DFT results

With r2SCAN meta-GGA, we obtain for Ta4CuSi [I422, tetragonal] a shear modulus G of 141 GPa, an E-modulus of 350 GPa, a Poisson's ratio of 0.24, a crystal density of 14.2 g/cm^3, a modulus of hydrostatic compression of 224 GPa and a universal anisotropy factor AU of 0.12.
With r2SCAN meta-GGA, we obtain for Sc4RhAgAu2 [R-3m, rhombohedral] a shear modulus G of 31.6 GPa, an E-modulus of 86.9 GPa, a Poisson's ratio of 0.37, a crystal density of 8.67 g/cm^3, a modulus of hydrostatic compression of 115 GPa and a universal anisotropy factor AU of 0.49.
Calculations on CuMn2AlO6 [C2/m, monoclinic] with r²SCAN+U yield a shear modulus G of 38 GPa and an E-modulus of 99 GPa.
Calculations on hexagonal LiMnBO3 with r²SCAN+U yield a shear modulus G of 32.9 GPa, an E-modulus of 89.2 GPa, a Poisson's ratio of 0.36, a crystal density of 3.32 g/cm^3, a modulus of hydrostatic compression of 101 GPa and a universal anisotropy factor AU of 4.4.
Calculations on Co2ZnSi [P4/mmm, tetragonal] with r2SCAN meta-GGA yield a shear modulus G of 99 GPa and an E-modulus of 255 GPa.
With r2SCAN meta-GGA, we obtain for LaPtAu [P-62m, hexagonal] a shear modulus G of 14.1 GPa and an E-modulus of 40.4 GPa.
Calculations on Be35NiSe36 [P1, triclinic] with r2SCAN meta-GGA yield a shear modulus G of 37 GPa and an E-modulus of 92 GPa.
Calculations on Cu3Ag [C2/m, monoclinic] with r2SCAN meta-GGA yield a shear modulus G of 37.2 GPa, an E-modulus of 103 GPa, a Poisson's ratio of 0.38, a crystal density of 9.57 g/cm^3, a modulus of hydrostatic compression of 139 GPa and a universal anisotropy factor AU of 2.4.
Calculations on K2TeS3 [P21/c, monoclinic] with r²SCAN+rVV10 yield a shear modulus G of 8.8 GPa, an E-modulus of 22.2 GPa, a Poisson's ratio of 0.26, a crystal density of 2.71 g/cm^3, a modulus of hydrostatic compression of 14.6 GPa and a universal anisotropy factor AU of 1.4.
Calculations on Y6TiBi2 [P-62m, hexagonal] with r²SCAN+rVV10 yield a shear modulus G of 32.9 GPa, an E-modulus of 82.4 GPa, a Poisson's ratio of 0.25, a crystal density of 6.27 g/cm^3, a modulus of hydrostatic compression of 55.0 GPa and a universal anisotropy factor AU of 0.40.
With r²SCAN+rVV10, we obtain for Ca2HfN2 [P-3m1] a shear modulus G of 37 GPa and an E-modulus of 98 GPa.
Calculations on C6H5O3PSn [Cc, monoclinic] with r²SCAN+rVV10 yield a shear modulus G of 8.9 GPa, an E-modulus of 21.9 GPa, a Poisson's ratio of 0.23, a crystal density of 2.49 g/cm^3, a modulus of hydrostatic compression of 10.4 GPa and a universal anisotropy factor AU of 3.4.
Calculations on CuNi2Mn3(PO4)6 [R3, rhombohedral] with r2SCAN meta-GGA yield a shear modulus G of 51 GPa and an E-modulus of 135 GPa.
Calculations on ScZrBi2 [Pmma, orthorhombic] with r²SCAN+rVV10 yield a shear modulus G of 42 GPa and an E-modulus of 106 GPa.
Calculations on DyHf15C16 [Im-3m, cubic] with r2SCAN meta-GGA yield a shear modulus G of 182 GPa and an E-modulus of 435 GPa.
Calculations on Ni(NO3)2 [P21/c] with r²SCAN+U yield a shear modulus G of 27 GPa and an E-modulus of 66 GPa.
Calculations on Cr2RhTe6 [P-31m, trigonal] with r²SCAN+rVV10 yield a shear modulus G of 14.7 GPa, an E-modulus of 39.6 GPa, a Poisson's ratio of 0.34, a crystal density of 7.05 g/cm^3, a modulus of hydrostatic compression of 40.7 GPa and a universal anisotropy factor AU of 1.1.
With r²SCAN+U, we obtain for MgCoTeO6 [P-31c, trigonal] a shear modulus G of 75.7 GPa, an E-modulus of 192 GPa, a Poisson's ratio of 0.27, a crystal density of 5.37 g/cm^3, a modulus of hydrostatic compression of 129 GPa and a universal anisotropy factor AU of 0.44.
Calculations on In2Nb3Cl9 [C2/m, monoclinic] with r2SCAN meta-GGA yield a shear modulus G of 5.3 GPa, an E-modulus of 14.0 GPa, a Poisson's ratio of 0.32, a crystal density of 3.74 g/cm^3, a modulus of hydrostatic compression of 12.5 GPa and a universal anisotropy factor AU of 2.6.
Calculations on Ni25Si9 [P-3] with r2SCAN meta-GGA yield a shear modulus G of 71 GPa and an E-modulus of 193 GPa.
Calculations on ZrNb3C [Pnma, orthorhombic] with DFT-LDA yield a shear modulus G of 85 GPa and an E-modulus of 222 GPa.
Calculations on Y2RhIrB2N2 [P-4m2, tetragonal] with r2SCAN meta-GGA yield a shear modulus G of 102 GPa, an E-modulus of 263 GPa, a Poisson's ratio of 0.29, a crystal density of 8.48 g/cm^3, a modulus of hydrostatic compression of 209 GPa and a universal anisotropy factor AU of 0.24.
Calculations on Na2AgP [Cmcm] with r2SCAN meta-GGA yield a shear modulus G of 19 GPa and an E-modulus of 48 GPa.
Calculations on ScCoRh2Ga4 [R-3m, rhombohedral] with r2SCAN meta-GGA yield a shear modulus G of 49.0 GPa, an E-modulus of 130 GPa, a Poisson's ratio of 0.33, a crystal density of 8.20 g/cm^3, a modulus of hydrostatic compression of 116 GPa and a universal anisotropy factor AU of 2.6.